## NaPb2GdTe4 (I4/mmm)
r²SCAN+rVV10 results
magnetic moment: 0.0 Bohr magnetons per atom

## Hf5Os4Ir (P4/mmm, tetragonal)
DFT-PBE results
magnetic moment: 0.0 Bohr magnetons per atom

## BaFe4O7 (P1, triclinic)
r²SCAN+U results
magnetic moment: 0.0 Bohr magnetons per atom

## Ba2Gd2Sn3Te8 (P2, monoclinic)
r²SCAN+rVV10 results
magnetic moment: 0.0 Bohr magnetons per atom